Formula & Space group & Functional & Result \\
\hline
KLaMg$_7$As$_6$ & R3, No. 146 & r2SCAN & unit cell volume (hexagonal axes) 1074 Å³; number of atoms in the cell 45; volume per atom 23.87 Å³ \\
WGeO4 & Pnna & r2SCAN & unit cell volume (Z = 4) 315.8 Å³ \\
La$_4$Bi$_3$Te & Pm$\bar{3}$m, No. 221 & r2SCAN & unit-cell volume 290.0 Å³; number of atoms in the cell 8 \\
Nb$_{48}$InSi$_{15}$ & P1, No. 1 & r2SCAN & volume of the conventional unit cell (Z = 1) 1098 Å³ \\
LiIn2PTe2 & I-4m2 & r²SCAN+rVV10 & unit-cell volume (12 atoms) 358.1 Å³; volume per atom 29.84 Å³ \\
Ti2NbN3 & P-3m1 & PBE & volume of the unit cell (Z = 1) 59.91 Å³ \\
Zn$_2$Ge$_2$P$_3$As & C2, No. 5 & LDA & volume of the unit cell 316.9 Å³; number of formula units Z 2 \\
Hg2IF3 & Cm & r²SCAN+D4 & volume of the unit cell (12 atoms) 241.9 Å³ \\